1. 2H-niobium(IV) selenide [No. 194]: DFT-LDA (remark: doubtful: a label or description may not fit the structure that was computed) unit cell volume 124.3 Å³, number of atoms in the cell 6
2. Li2Na2HfTe4 [No. 21]: PET-OMat-S (machine-learned potential) unit cell volume 973.1 Å³, number of atoms in the cell 18, volume per atom 54.06 Å³
3. KPb3SnV3O12 [P-3]: r²SCAN unit cell volume (Z = 2) 662.4 Å³
4. FeTi2S3Se [No. 8]: GGA-PBEsol unit cell volume (14 atoms) 211.8 Å³, volume per atom 15.13 Å³
5. MnFe3PtNi3 [No. 44]: MACE-MPA-0 (machine-learned potential) unit cell volume (Z = 2) 195.9 Å³
6. SeO2 (selenious anhydride) [No. 19]: r2SCAN+rVV10 unit cell volume (Z = 4) 173.0 Å³
7. In6Al2N7Sb [Cm]: GGA-PBE unit cell volume (32 atoms) 527.7 Å³
8. Ti4CoCuAl4 [No. 38]: DFT-LDA unit cell volume (Z = 2) 281.2 Å³
9. NiRuAl [P3m1]: GGA-PBEsol unit cell volume (3 atoms) 37.81 Å³
10. La3PdSi2 [No. 62]: r²SCAN unit cell volume (24 atoms) 647.3 Å³
11. Cs2TlCuF6 [Fm-3m]: GGA-PBE unit cell volume 766.8 Å³, number of atoms in the cell 40
12. SbSBr (antimony sulfide bromide) [No. 62]: r2SCAN+rVV10 unit cell volume (Z = 4) 322.3 Å³, volume per atom 26.86 Å³